Formula & Symmetry & Case & Method & Computed band gap [eV] \\
\hline
indium tantalum oxide (InTaO$_{3}$) & C2/m & - & r2SCAN & 2.03 \\
Cs$_{4}$B$_{6}$Sb$_{11}$ & C2/m & - & HSE06 & 0.89 \\
gold thallium bromide (AuTlBr$_{4}$) & C2/m & nanosheet, 4 layers & HSE06 & 1.52 \\
RaSi$_{6}$N$_{8}$ & Imm2 & - & HSE06 & 4.57 \\